At the DFT-r2SCAN level, Na5Zr2F13 in C2/m shows an average on-site force constant of Na of 51 N/m, an average on-site force constant of Zr of 497 N/m and an average on-site force constant of F of 115 N/m.
At the DFT-r2SCAN level, trigonal rubidium lanthanum gadolinium oxide Rb2LaGdO4 in P-3m1 shows an energy above the hull (EAH) of 18 meV per atom, a cohesive energy of 5.43 eV/atom and a ρ of 5.89 g/cm^3.
At the PET-OMat-S (machine-learned potential) level, Ti3Mo5 in P4/mmm (on the lattice of Ti3Co5) shows an elastic tensor component C44 of 67.03 GPa, a Poisson's ratio (Voigt–Reuss–Hill average) of 0.404, a longitudinal wave speed c_L in a polycrystal of 7.532 km/s, a polycrystalline transverse sound velocity of 3.027 km/s and a Debye temperature derived from elastic moduli of 438.0 K.
According to DFT-r2SCAN, the orthorhombic platinum germanide Pt3Ge2 (130) surface in Cmcm (terminated by Pt over Ge) has a directionally averaged tensile surface stress of 1.1 N/m.
According to DFT-r2SCAN, orthorhombic Al1 As2 B6 In1 Sb6 in Fmm2 has a mean atomic volume of 20 Å³ per atom.
At the DFT-HSE06 level, the (110) facet of tetragonal CuInSn2 intermetallic in P4/mmm (4.5 Å thick film) shows a theoretical energy band gap of 0.0 eV.
At the DFT-r2SCAN level, monoclinic Ba3Sr2Cu intermetallic in C2/m shows an EFG V_zz (Sr) of -1.55 ×10²¹ V/m², an EFG asymmetry (Sr) of 0.78, a magnitude of C_Q(Sr) of 11.4 MHz, a position of the highest-frequency peak in the strontium NQR spectrum of 1.80 MHz, an EFG V_zz (Cu) of 0.88 ×10²¹ V/m² and an EFG asymmetry (Cu) of 0.79.
At the PET-OMat-S (machine-learned potential) level, FeSbSe in P21/c (+2.4% biaxial strain in the (001) plane) shows a mean atomic volume of 19 Å³ per atom.
At the SCAN level, a sheet of InTe shows an electron affinity of 4.0 eV.
At the DFT-r2SCAN level, tetragonal scandium iron ruthenium silicide Sc2FeRu5Si2 in P4/mbm shows an average Bader volume per Sc atom of 10.3 Å^3, an average Bader volume per Fe atom of 11.5 Å^3, an average Bader volume per Ru atom of 19.0 Å^3 and an average Bader volume per Si atom of 9.9 Å^3.
At the DFT-r2SCAN level, the monoclinic calcium phosphide CaP7 (001) surface in P2_1/c (terminated by CaP over 2 P, from the bulk band edges) shows a surface electron affinity of 3.5 eV.
At the DFT-r2SCAN level, CaAg5 in P6/mmm shows a theoretical energy band gap of 0.0 eV.
At the r2SCAN with HSE06 band edges level, a S-site vacancy in monoclinic magnesium cadmium sulfide Mg5CdS6 in C2/m (on the 8j site with fractional coordinates 0.24, 0.17, 0.25) (remark: further charges may be stable) shows an E_ZPL (electron capture, initial charge +1) of 1.55 eV, a d_FC (electron capture, initial charge state +1) of 1.30 eV, an average phonon energy for electron capture in charge state +1 of 18 meV, a lower-bound estimate of the Huang–Rhys parameter S for electron trapping in charge state +1 of 72.5 and a classical barrier for nonradiative electron capture in the +1 charge state of 0.01 eV.
At the DFT-HSE06 level, Mg replacing Sc in cubic yttrium scandium oxide Y3ScO6 in Ia-3 shows a charge-state transition level (-1/+1) referenced to the VBM of 0.79 eV and a charge-state transition level (-1/+1) under the CBM of 4.58 eV.
At the DFT-r2SCAN level, monoclinic C6 Co1 N6 Rb3 in P2_1/c shows an average longitudinal optical (LO) phonon energy of 16 meV.
At the HSE06+BSE level, trigonal Cl6 Li2 Te1 in P-31m (+4.5% axial strain in the [1-100] direction) shows a ground-state direct-exciton binding energy of 0.701 eV, an energy of the first bright exciton of 2.790 eV and an index of refraction n at a wavelength of 589 nm accounting for electron-hole attraction of 2.242.
According to DFT-r2SCAN, tetragonal magnesium iridium boride MgIr4B4 in P4_2/nmc has a CIE 1976 lightness of 76, a CIE a* of 0.00, a CIELAB b* (+ yellow, − blue) of 0.00 and a colour coordinate C* (CIELAB) of 0.00.
According to r2SCAN+rVV10, RuOF2 in Immm has an average partial charge on ruthenium by Bader partitioning of 2.01 e, an average partial charge on oxygen by Bader partitioning of -0.82 e and an average partial charge on fluorine by Bader partitioning of -0.60 e.
According to DFT-r2SCAN, CsCuSe in Cmcm has a min. optical phonon freq. at Γ (imag. as negative) of 22.38 cm⁻¹, a ⟨ε_∞⟩ of 4.028 and an isotropically averaged refractive index n(λ → ∞) of 2.007.
At the DFT-r2SCAN level, ZnAu2F8 in P4/mcc shows an energy above the hull (EAH) of 24 meV per atom, a cohesive energy of 2.95 eV/atom, a ρ of 6.51 g/cm^3 and a formation enthalpy with spin-orbit coupling of -1.580 eV/atom.
At the r2SCAN+rVV10 with HSE06 band edges level, a Se-on-Pb antisite in rocksalt PbSe (at the allowed chemical potentials that minimize its formation energy) shows an E_form at the VBM (q = +1) of 1.52 eV, an E_form at the VBM (q = 0) of 1.39 eV and an E_form at the VBM (q = -2) of 1.75 eV.
According to DFT-PBEsol, Sn replacing Si in hexagonal hafnium silicide Hf5Si3 in P6_3/mcm (1 out of 18) has a ΔE_sub of 1.2 eV.
According to DFT-r2SCAN, HfTiCo2Ir2Zn2 in P-4m2 has a mean atomic volume of 14 Å³ per atom.
At the DFT-PBEsol level, orthorhombic CoAu2CuSn2 intermetallic in Immm (+0.75% axial strain in the [100] direction) (remark: not the ground state; without LO-TO splitting) shows an ω_max(Γ) of 198 cm⁻¹.